When NdCo2P2 (I4/mmm) is calculated with r2SCAN meta-GGA, the average Bader charge of Nd is 1.58 e, the average Bader charge of Co is 0.05 e and the average Bader charge of P is -0.84 e. We ran r2SCAN meta-GGA on SrCa2MgPd (#123) and found that its Pd-site Vzz is -12.4 ×10²¹ V/m², its Pd quadrupolar asymmetry parameter ηQ is 0.00, its magnitude of the Pd quadrupole coupling constant is 197 MHz and its Pd NQR frequency ν_NQR (highest line) is 59.2 MHz. When Ru2PtAl3 (#65) is calculated with r2SCAN meta-GGA, the C11 is 387 GPa, the C12 is 146 GPa, the C13 is 144 GPa, the C22 is 379 GPa, the C23 is 142 GPa and the C33 is 356 GPa. When LuFeO3 (P63cm) is calculated with r2SCAN+U, the elastic shear modulus is 80.1 GPa, the modulus of elasticity is 209 GPa, the ν is 0.31, the crystal density is 7.69 g/cm3, the bulk modulus is 178 GPa and the universal anisotropic index is 0.20. Measurements on LuFeO3 (Pnma) find a density of 8.46 g/cm³ (single crystal, X-ray density, X-ray diffraction). We ran r2SCAN meta-GGA on Fe5GeSi4 (#166) and found that its ΔHf is -0.14 eV atom⁻¹. When CuAuBi2Te6 (#8) ([001] axis strained uniaxially by +0.8%) is calculated with HSE06 hybrid DFT, the a-axis length is 19.84 Å, the b-axis length is 4.509 Å, the c is 7.502 Å, the crystal density is 7.146 g/cm3, the nearest-neighbor distance averaged over all atoms is 2.751 Å and the distance from copper to the closest atom in its first coordination shell is 2.610 Å. We ran r2SCAN shifted to the HSE06 gap on Ga3Al2P3S3 (#25) and found that its calculated E_onset − Eg is 0.66 eV, its photon energy at which the direct absorption coefficient reaches 10 μm⁻¹ is 4.02 eV, its absorption coefficient at 589 nm from direct transitions is 0.00 per μm and its ideal solar cell efficiency for a 0.5 μm thick absorber with direct absorption only is 1.9 %. We ran r2SCAN meta-GGA on Pt9Cu3B5 (#189) and found that its DOS(EF) is 0.20 per eV per atom. We ran r2SCAN meta-GGA on RhPtAuIn (#47) and found that its elastic shear modulus is 55.2 GPa, its modulus of elasticity is 151 GPa, its ν is 0.37, its crystal density is 15.4 g/cm3, its bulk modulus is 187 GPa and its universal anisotropic index is 0.72. When Se vacancy in La3CuSnSe7 (P63) (site 6c at 0.09 0.57 0.75, in the growth that favours it most) is calculated with r2SCAN+rVV10 with HSE06 band edges, the defect formation energy of the +2 charge state for EF at the valence band edge is 0.04 eV. We ran r2SCAN+rVV10 on Ru3P4 (C2/c) and found that its calculated band-gap energy is 0.00 eV. We ran r2SCAN with spin–orbit coupling on Ti6FeGa2 (#189) and found that its net spin magnetization is 0.06 T. When NaLi2Ni(CO3)(PO4) (P21) is calculated with r2SCAN+U, the cell volume per atom is 10.4 Å^3/atom. We ran r2SCAN meta-GGA on CoBO3 (#61) and found that its cell volume per atom is 7.7 Å^3/atom. When molybdenum in an interstitial position in t-zirconium dioxide (growth conditions giving the lowest defect formation energy) is calculated with r2SCAN with HSE06 band edges (remark: further charges may be stable), the ΔHf (EF = E_VBM + Eg/2) is 2.36 eV. When SrMgCr(PO4)2 (#2) (300 K) is calculated with r2SCAN+U, the median mean free path of heat-carrying phonons is 14 nm and the median velocity of the phonons responsible for heat conduction is 3.1 km/s.